hexagonal-diamond germanium by SCAN => unit-cell volume (4 atoms) 90.37 Å³, volume per atom 22.59 Å³
Zn3H2Cl4 (No. 43) by r2SCAN => unit-cell volume 1775 Å³, number of atoms in the cell 72
LuSnSbO6 (P312) by vdW-DF2 => unit-cell volume (9 atoms) 123.6 Å³
strontium metaphosphate (No. 5) by r2SCAN => unit-cell volume 516.6 Å³, number of formula units Z 4
zinc-blende SiGe by LDA => unit-cell volume 164.7 Å³, number of formula units Z 4
Au3Na2RbAs2 (No. 166) by r2SCAN+rVV10 => unit-cell volume (hexagonal axes, 24 atoms) 577.0 Å³
W3I7 (No. 15) by r2SCAN => unit-cell volume (80 atoms) 3105 Å³
AuYSrSeTe2 (No. 63) by SevenNet-0 (machine-learned potential) => unit-cell volume (Z = 4) 699.5 Å³
HfSi3C2Ge2 (No. 156) by PBEsol => unit-cell volume (Z = 1) 116.8 Å³, volume per atom 14.60 Å³
Cs3CdPb2F9 (P-3m1) by PBEsol => unit-cell volume 309.9 Å³, number of formula units Z 1
Ni2PdCoSi2Ge2 (No. 6) by PBEsol => unit-cell volume 104.4 Å³, number of atoms in the cell 8
SrGeSSe (No. 123) by HSE06 => unit-cell volume (4 atoms) 102.4 Å³
NbCu3Se2S2 (No. 35) by r2SCAN => unit-cell volume 346.1 Å³, number of atoms in the cell 16
Pb3Si3N8 (No. 174) by MS1 => unit-cell volume 194.8 Å³, number of atoms in the cell 14
Hf3SnO8 (I-42m) by PET-OMat-S (machine-learned potential) => unit-cell volume (Z = 2) 274.2 Å³, volume per atom 11.42 Å³
SnSr2S4 (No. 40) by r2SCAN => unit-cell volume (Z = 4) 765.2 Å³
Sc2Ir5InSi2 (P4/mbm) by r2SCAN => unit-cell volume (Z = 2) 314.4 Å³
Pd5Y2Si2 (No. 123) by LDA => unit-cell volume 146.0 Å³, number of atoms in the cell 9
vanadium diarsenide (No. 12) by r2SCAN => unit-cell volume 192.0 Å³, number of formula units Z 4, volume per atom 16.00 Å³
SnCa3S4 (No. 221) by r2SCAN => unit-cell volume (8 atoms) 188.4 Å³
CSi3 (R3) by PET-OMat-S (machine-learned potential) => unit-cell volume (hexagonal axes, Z = 9) 534.7 Å³, volume per atom 14.85 Å³
Cu2PdLa4Si3HCl (No. 160) by PBEsol => unit-cell volume (hexagonal axes) 727.2 Å³, number of formula units Z 3
corundum-type cobalt(III) oxide by r2SCAN => unit-cell volume (hexagonal axes, Z = 6) 252.6 Å³
NiTi (P4/mmm) by LDA => unit-cell volume 24.91 Å³, number of atoms in the cell 2, volume per atom 12.45 Å³